## CoGaU(10$\bar{1}$0) (space group No. 189), outermost layer CoGaU, subsurface Ga
r²SCAN results
electron work function: 3.2 eV